Formula	Case	Method	Highest spin magnetic moment among all atomic sites [μB]
F₆NiSn₂	2D slab	LDA+U	1.732